{"formula": "orthorhombic Cd₇P₁₀", "sg": "Fdd2", "xc": "r²SCAN", "E_form [eV per atom]": -0.17}
{"formula": "orthorhombic AlCoRuNb", "sg": "Pmmm", "xc": "HSE06", "E_form [eV per atom]": -0.58}
{"formula": "hexagonal BiHf₄AsP₂", "sg": "P6̄m2", "xc": "r²SCAN", "E_form [eV per atom]": -1.13}
{"formula": "edgarbaileyite (Hg₆Si₂O₇)", "xc": "r²SCAN", "E_form [eV per atom]": -1.35}
{"formula": "AgCdAlS3", "sg": "Cm", "xc": "SevenNet-0 (machine-learned potential)", "E_form [eV per atom]": -0.70}
{"formula": "LaPdGa5", "sg": "P4/mmm", "xc": "r²SCAN", "E_form [eV per atom]": -0.52}
{"formula": "orthorhombic tin(II) bromide", "sg": "Pnma", "xc": "HSE06", "remark": "doubtful: it includes the strain energy of another functional's geometry", "E_form [eV per atom]": -0.84, "expt.": "formation enthalpy -63.6 kcal/mol (single crystal, 298 K)"}
{"formula": "tetragonal GdYbP₂O₈", "sg": "I4̄m2", "xc": "r²SCAN", "E_form [eV per atom]": -3.16}
{"formula": "CdGaAlTe4", "sg": "I-4", "xc": "r²SCAN", "E_form [eV per atom]": -0.53}
{"formula": "beta-beryllium hydroxide", "xc": "r²SCAN", "E_form [eV per atom]": -1.82, "expt.": "formation enthalpy -902.5 kJ/mol (298 K)"}
{"formula": "hexagonal SnGaRh₆Ca₂Ge₂", "sg": "P6̄m2", "xc": "r²SCAN+D3(BJ)+SOC", "E_form [eV per atom]": -0.68}
{"formula": "monoclinic TiRhS₃", "sg": "P2₁/c", "xc": "r²SCAN+rVV10", "E_form [eV per atom]": -1.07}